At the dielectric-dependent PBE0 level, the Dy0.9Si0.1O1.33N0.15/4H-SiC insulator-semiconductor interface (remark: a learned potential made the glass; 4f levels left out) shows a calculated insulator gap of 4.736 eV. According to HSE12, MoNiAu2 (P4mm, no. 99) has a density of states within about 0.2 eV of the Fermi level of 0.515 states/eV per atom and a mean Fermi velocity of 5.385 10⁵ m/s. According to r2SCAN+U, Tl2MgNp3O12 (P-1, no. 2) has a net moment of 0.06 μB per atom. At the HSE06 level, SrB2Se4 (Cc, no. 9) shows a calculated band gap of 3.02 eV. According to r2SCAN, Mg2PdF8 (C2/m, no. 12) has a mean Bader basin volume (Mg) of 4.6 Å³, a mean Bader basin volume (Pd) of 10.4 Å³ and a mean Bader basin volume (F) of 13.5 Å³. According to HSE06, the (100) surface of YAgS2 (C2/m, no. 12) (thickness t = 13.0 Å) has a calculated smallest direct gap of 3.061 eV. At the r2SCAN level, TaV2O6 (P42/mnm) shows a states at Fermi level with spin-orbit coupling of 0.33 per eV per atom and a cohesive energy with spin-orbit coupling of 6.59 eV/atom. At the r2SCAN + SOC level, electron carriers in Ag2SeO3 (P21/c, no. 14) shows a highest power factor over relaxation time (300 K) of 4.0 ×10¹⁰ W/(m K² s), a highest power factor over relaxation time (600 K) of 12 ×10¹⁰ W/(m K² s) and a highest power factor over relaxation time (900 K) of 19 ×10¹⁰ W/(m K² s). According to r2SCAN, dolomite-type BaB2SnO6 has a mean electronic relative permittivity of 3.044, a long-wavelength refractive index (mean over directions) of 1.745 and a birefringence (extraordinary less ordinary index) of -0.102. According to r2SCAN, the (001) surface of Y4Ni6Al23 (C2/m, no. 12) (Al-terminated, with Al and Al beneath) has a tensile surface stress averaged over directions of 2.5 N/m. At the r2SCAN with HSE06 band edges level, antisite Li on the Nb sublattice in ordered LiTa0.75Nb0.25O3 (R3, no. 146) (remark: further charges may be stable) shows a unpaired electrons (charge +1) of 1, a unpaired electrons (charge 0) of 0.00 and a unpaired electrons (charge -4) of 0.00. At the r2SCAN+U level, Mn2OF3 (Pnma, no. 62) shows a nearest neighbours (Mn–O) of 1.88 Å and a nearest neighbours (Mn–F) of 2.04 Å. According to r2SCAN, La8IrAu2C (P-1, no. 2) has a plasma frequency of 1.84 eV, a rms Fermi velocity of 2.13 ×10⁵ m/s, a resistivity times mean free path of 33.2 ×10⁻¹⁶ Ω m², a lowest plasma frequency of 1.75 eV, a highest plasma frequency of 1.93 eV and a resistivity times mean free path along best axis of 30.9 ×10⁻¹⁶ Ω m². According to r2SCAN, Ti4InBi (Cmmm, no. 65) has an energy of formation of -0.18 eV per atom. At the r2SCAN level, Y3RhCu2 (P4/mmm) shows a width of hyperbolic range of 0.00 eV and a mean interband ε2 from 800 to 2500 nm of 28. At the r2SCAN level, Ca3NiGe3 (C2/m, no. 12) shows an energy of formation of -0.68 eV per atom. According to r2SCAN, Sr2Ag3InSn4 (P-4m2) has an electrons per atom (filled shells, Ag 4d) of 9.8, a band centre from the Fermi level (filled shells, Ag 4d) of -5.21 eV, an electrons per atom (filled shells, In 5s) of 1.1, a band centre from the Fermi level (filled shells, In 5s) of -6.31 eV, an electrons per atom (filled shells, In 5p) of 2.2 and a band centre from the Fermi level (filled shells, In 5p) of -3.76 eV. According to r2SCAN, Ta3MoN4 (P-6m2, no. 187) has a resistivity at 300 K of 32.7 μΩ cm. At the PET-OMat-S+D3(BJ) (machine-learned potential) level, RbSnSb (R3m) shows a lowest optical phonon at the zone centre (negative if imaginary) of 62.37 cm⁻¹. According to r2SCAN, TiMnCo2Rh2Al2 (P-4m2, no. 115) has a resistivity times mean free path along worst axis of 76.2 ×10⁻¹⁶ Ω m² and a spin polarisation of current of 98 %. According to r2SCAN with HSE06 band edges, a film of AlRh on Al2O3 (remark: a learned potential made the glass; doubtful) has a hole barrier of 3.98 eV. At the LDA level, CaAgTeI (R-3m) shows a hole mass (harmonic mean over directions) of 0.455 m_e. According to r2SCAN+rVV10, In2Te2S (Imm2, no. 44) has an elastic constant (C44) of 15.6 GPa, an elastic constant (C55) of 19.4 GPa and an elastic constant (C66) of 7.2 GPa. At the r2SCAN level, Rh2AgSn2 (P4/mbm, no. 127) shows an interband ε2 (3 eV) of 11 and an interband ε2 (5 eV) of 10. According to r2SCAN+rVV10, C10H8O8Zn (C2/c, no. 15) has an energy above hull of 200 meV/atom, a cohesive energy of 5.11 eV/atom and a density of 2.09 g/cm³. According to r2SCAN with HSE06 band edges, a vacant O site in cation-ordered rock-salt Li3NbO4 (24g site at (0.12, 0.12, 0.64), under growth conditions most favorable to the defect) (remark: further charges may be stable) has a formation energy with Fermi level at valence band top (charge +2) of -5.65 eV, a formation energy with Fermi level at valence band top (charge +1) of -2.14 eV and a formation energy with Fermi level at valence band top (charge 0) of 2.32 eV. At the r2SCAN+U level, Fe5O6 (P-1, no. 2) shows a density of 5.29 g/cm³ and an energy above competing phases of 76 meV/atom. At the r2SCAN level, CuF3 (R-3c, no. 167) shows a mean Bader charge (Cu) of 1.79 e and a mean Bader charge (F) of -0.60 e. According to r2SCAN, the (311) surface of Cu2ZnO4 (Fd-3m, no. 227) (terminated by 2 O (out of 3 O), with O beneath and, on the other side, terminated by O (out of 3 O), with Cu beneath) has a mean surface energy of 1.29 J/m² and a mean tensile surface stress averaged over directions of 1.4 N/m. According to r2SCAN+U, Cu2CoSiO5 (C2/m, no. 12) has a free path beyond which half of the heat is carried at 300 K by the Boltzmann equation in r2SCAN+U of 63.0 nm, a share of the heat-carrying phonons' scattering that is by four-phonon collisions at 300 K by the Boltzmann equation in r2SCAN+U of 11.8 % and a rise in the lattice thermal conductivity in r2SCAN+U at 300 K with one isotope of each element of 0.2 %. According to SCAN+rVV10, Ni8Mg (I4/mmm) (on the lattice of Ni8Al) has a net moment of 0.51 μB per atom. At the HSE06 level, CaBi4S7 (Cm, no. 8) shows a calculated band gap of 1.71 eV.